Calculated properties

* HgMg$_{7}$S$_{6}$Se$_{2}$ (space group P3m1): DFT-r2SCAN unit cell volume (16 atoms) 382.2 Å³
* HgSnSTe (space group P2/m): DFT-PBEsol unit cell volume (8 atoms) 202.2 Å³